Calculated properties

LiSr4B3N6 (space group #229)
functional: r²SCAN
K/G: 1.86
longitudinal sound velocity v_L: 5.98 km/s
shear wave velocity: 3.35 km/s
average acoustic velocity: 3.73 km/s
θ_D: 453 K
κ_L,min: 1.2 W/mK

Y3Au2Ga9 (space group Immm)
functional: r²SCAN
remark: metallic, and in good metals electrons carry most of the heat
K/G: 1.97
longitudinal sound velocity v_L: 4.31 km/s
shear wave velocity: 2.37 km/s
average acoustic velocity: 2.65 km/s
θ_D: 296 K
κ_L,min: 0.71 W/mK

Ga4GeSb2Te (space group #121)
functional: r2SCAN+rVV10
K/G: 1.63
longitudinal sound velocity v_L: 4.28 km/s
shear wave velocity: 2.49 km/s
average acoustic velocity: 2.76 km/s
θ_D: 273 K
κ_L,min: 0.57 W/mK

intermetallic La5ScAg4 (space group #123)
functional: r²SCAN
remark: metallic, and in good metals electrons carry most of the heat
K/G: 2.72
longitudinal sound velocity v_L: 3.31 km/s
shear wave velocity: 1.64 km/s
average acoustic velocity: 1.84 km/s
θ_D: 180 K
κ_L,min: 0.39 W/mK